{"compound": "C13H14ClN5", "space_group": "P-1", "method": "r2SCAN+rVV10", "n(C 2p) per atom summed over filled states": 2.7, "band center ε_2p − E_VBM of occupied C states [eV]": -5.77, "n(H 1s) per atom summed over filled states": 0.7, "band center ε_1s − E_VBM of occupied H states [eV]": -6.17, "n(N 2p) per atom summed over filled states": 3.3, "band center ε_2p − E_VBM of occupied N states [eV]": -4.48}
{"compound": "tetragonal Ba₂ScHO₃", "space_group": "I4mm", "method": "DFT (r2SCAN)", "n(H 1s) per atom summed over filled states": 1.6, "band center ε_1s − E_VBM of occupied H states [eV]": -1.08}
{"compound": "WMoNiB2", "space_group": "Imm2", "method": "DFT (r2SCAN)", "n(B 2p) per atom summed over filled states": 2.6, "centroid of the occupied B 2p PDOS (EF = 0) [eV]": -5.12}
{"compound": "tetragonal LaMgIrGe₂", "space_group": "I4̄m2", "method": "DFT (r2SCAN)", "n(La 5d) per atom summed over filled states": 2.3, "centroid of the occupied La 5d PDOS (EF = 0) [eV]": -2.35, "n(La 4f) per atom summed over filled states": 0.2, "centroid of the occupied La 4f PDOS (EF = 0) [eV]": -1.77, "n(Ir 5d) per atom summed over filled states": 8.2, "centroid of the occupied Ir 5d PDOS (EF = 0) [eV]": -2.38}
{"compound": "hexagonal Tm₆CoBi₂", "space_group": "P6̄2m", "method": "r2SCAN+rVV10", "n(Tm 5d) per atom summed over filled states": 2.1, "centroid of the occupied Tm 5d PDOS (EF = 0) [eV]": -1.77, "n(Co 3d) per atom summed over filled states": 7.8, "centroid of the occupied Co 3d PDOS (EF = 0) [eV]": -1.82, "n(Bi 6s) per atom summed over filled states": 1.6, "centroid of the occupied Bi 6s PDOS (EF = 0) [eV]": -11.51}
{"compound": "trigonal La₃Al₂MoO₉", "space_group": "P3̄m1", "method": "r2SCAN+U", "n(Mo 4d) per atom summed over filled states": 4.1, "band center ε_4d − E_VBM of occupied Mo states [eV]": -3.38, "n(O 2p) per atom summed over filled states": 5.0, "band center ε_2p − E_VBM of occupied O states [eV]": -4.26}
{"compound": "monoclinic La₃Pd₃Cu", "space_group": "C2/m", "method": "DFT (r2SCAN)", "n(La 5d) per atom summed over filled states": 2.1, "centroid of the occupied La 5d PDOS (EF = 0) [eV]": -2.20, "n(La 4f) per atom summed over filled states": 0.2, "centroid of the occupied La 4f PDOS (EF = 0) [eV]": -2.22, "n(Pd 4d) per atom summed over filled states": 9.3, "centroid of the occupied Pd 4d PDOS (EF = 0) [eV]": -3.29}
{"compound": "orthorhombic YZnInTe₃", "space_group": "Cmcm", "method": "r2SCAN+rVV10", "n(Te 5s) per atom summed over filled states": 1.8, "band center ε_5s − E_VBM of occupied Te states [eV]": -11.16, "n(Te 5p) per atom summed over filled states": 4.6, "band center ε_5p − E_VBM of occupied Te states [eV]": -2.56}
{"compound": "trigonal HgAlIO₆", "space_group": "P3̄1c", "method": "DFT (r2SCAN)", "n(O 2p) per atom summed over filled states": 5.0, "band center ε_2p − E_VBM of occupied O states [eV]": -2.79}
{"compound": "tetragonal Ba₂SbO₂Se₂", "space_group": "I4/mmm", "method": "DFT (r2SCAN)", "n(Ba 5p) per atom summed over filled states": 6.0, "centroid of the occupied Ba 5p PDOS (EF = 0) [eV]": -12.60, "n(Sb 5s) per atom summed over filled states": 1.5, "centroid of the occupied Sb 5s PDOS (EF = 0) [eV]": -8.50, "n(Sb 5p) per atom summed over filled states": 1.6, "centroid of the occupied Sb 5p PDOS (EF = 0) [eV]": -5.01}
{"compound": "orthorhombic Zr₂TiIr₂In₃", "space_group": "Amm2", "method": "DFT (r2SCAN)", "n(Zr 4d) per atom summed over filled states": 3.0, "centroid of the occupied Zr 4d PDOS (EF = 0) [eV]": -2.81, "n(Ti 3d) per atom summed over filled states": 2.8, "centroid of the occupied Ti 3d PDOS (EF = 0) [eV]": -2.28, "n(Ir 5d) per atom summed over filled states": 8.0, "centroid of the occupied Ir 5d PDOS (EF = 0) [eV]": -3.36}
{"compound": "trigonal Mg₆Rh₂Ir", "space_group": "P3̄m1", "method": "DFT (r2SCAN)", "n(Rh 4d) per atom summed over filled states": 8.9, "centroid of the occupied Rh 4d PDOS (EF = 0) [eV]": -1.92, "n(Ir 5d) per atom summed over filled states": 8.8, "centroid of the occupied Ir 5d PDOS (EF = 0) [eV]": -1.98}
{"compound": "Mn3Cr2Ti(PO4)6", "space_group": "P1", "method": "r2SCAN+U", "n(P 3p) per atom summed over filled states": 1.0, "band center ε_3p − E_VBM of occupied P states [eV]": -6.82, "n(O 2p) per atom summed over filled states": 5.0, "band center ε_2p − E_VBM of occupied O states [eV]": -4.65}
{"compound": "triclinic Ni₃OF₅", "space_group": "P1", "method": "r2SCAN+U", "n(Ni 3d) per atom summed over filled states": 8.1, "band center ε_3d − E_VBM of occupied Ni states [eV]": -2.39, "n(O 2p) per atom summed over filled states": 4.8, "band center ε_2p − E_VBM of occupied O states [eV]": -3.00, "n(F 2p) per atom summed over filled states": 5.7, "band center ε_2p − E_VBM of occupied F states [eV]": -3.76}
{"compound": "monoclinic Cs₆Fe₂O₅", "space_group": "C2/m", "method": "r2SCAN+U+rVV10", "n(Cs 5p) per atom summed over filled states": 5.9, "band center ε_5p − E_VBM of occupied Cs states [eV]": -8.83, "n(Fe 3d) per atom summed over filled states": 6.1, "band center ε_3d − E_VBM of occupied Fe states [eV]": -3.13, "n(O 2p) per atom summed over filled states": 5.3, "band center ε_2p − E_VBM of occupied O states [eV]": -1.89}
{"compound": "triclinic Nb₂Te₄O₁₃", "space_group": "P1̄", "method": "DFT (r2SCAN)", "n(O 2p) per atom summed over filled states": 4.9, "band center ε_2p − E_VBM of occupied O states [eV]": -2.80}